Calculated properties

At the r²SCAN level, tetragonal VNb (No. 129) shows a cell volume (Z = 2) of 62.65 Å³ and a volume per atom of 15.66 Å³. At the LDA level, orthorhombic KRbO2 (No. 44) shows a cell volume V (8 atoms) of 149.6 Å³. At the PBE+U level, K2Ni2O3 (P43212) shows a cell volume V (28 atoms) of 425.3 Å³ and a volume per atom of 15.19 Å³. According to PBEsol, monoclinic LiNbO3 (No. 12) has a cell volume (20 atoms) of 237.9 Å³. According to mBEEF, MgAs2 (I4122) has a cell volume V (Z = 4) of 289.5 Å³ and a volume per atom of 24.13 Å³. According to r²SCAN, hexagonal MoTcB2C (No. 186) has a unit cell volume (Z = 2) of 95.50 Å³ and a volume per atom of 9.550 Å³. At the PBE level, rhombohedral MnPd (No. 166) (remark: not the ground state) shows a volume of the unit cell (hexagonal axes) of 91.25 Å³, a number of atoms in the cell of 6 and a volume per atom of 15.21 Å³. According to PBEsol, Zn2SSe (R3m) has a conventional cell volume (hexagonal axes, 12 atoms) of 249.5 Å³. At the rev-vdW-DF2 level, orthorhombic VMo3Se8 (No. 44) shows a cell volume of 486.6 Å³ and a number of formula units Z of 2. According to HSE06, Ga4TiO8 (C2/m) has a unit cell volume of 289.9 Å³, a number of formula units Z of 2 and a volume per atom of 11.15 Å³. According to r²SCAN+rVV10, A15 Cr3Pt (remark: doubtful: a missing or small moment may come from starting with too little spin, or none) has a unit-cell volume of 98.92 Å³ and a number of atoms in the cell of 8. At the SCAN level, tetragonal Ag2TlNbO4 (No. 121) (remark: doubtful: it relaxed to a cell whose proportions differ from the given one's by over 8%) shows a unit cell volume of 265.8 Å³, a number of formula units Z of 2 and a volume per atom of 16.61 Å³. At the PBEsol level, orthorhombic Ni5Ag3 (No. 69) shows a unit cell volume of 406.6 Å³ and a number of formula units Z of 4. At the r²SCAN level, Fe (I4/mmm) shows a cell volume V (2 atoms) of 22.87 Å³. At the PBEsol level, rhombohedral In3GaAsSb3 (No. 160) shows a unit cell volume (hexagonal axes) of 755.5 Å³ and a number of atoms in the cell of 24. At the PBEsol level, hexagonal Lu3Sc2Ge3 (No. 193) shows a conventional cell volume (Z = 2) of 335.4 Å³. At the r²SCAN level, cubic Ho7S8 (No. 225) shows a cell volume of 1306 Å³ and a number of formula units Z of 4. According to r²SCAN, hexagonal Hf5Sb4 (No. 193) has a unit cell volume of 389.3 Å³ and a number of atoms in the cell of 18. According to SevenNet-l3i5 (machine-learned potential), monoclinic PdNi3GeSi3 (No. 6) has a volume of the unit cell of 105.9 Å³, a number of atoms in the cell of 8 and a volume per atom of 13.24 Å³. At the PBEsol level, tetragonal CaIr2Sn2 (No. 129) shows a volume of the unit cell (10 atoms) of 211.0 Å³. According to HISS, rhombohedral CdRhF6 (No. 148) has a unit cell volume (hexagonal axes) of 357.8 Å³ and a number of formula units Z of 3. According to r²SCAN, Hf2ZrCN2 (C2/c) has a cell volume of 289.7 Å³, a number of formula units Z of 4 and a volume per atom of 12.07 Å³. At the r²SCAN+U level, monoclinic AuV2O6 (No. 15) shows a unit-cell volume (36 atoms) of 519.1 Å³. At the BEEF-vdW level, rhombohedral BaPdAu2 (No. 166) shows a unit cell volume (hexagonal axes) of 321.5 Å³, a number of atoms in the cell of 12 and a volume per atom of 26.80 Å³.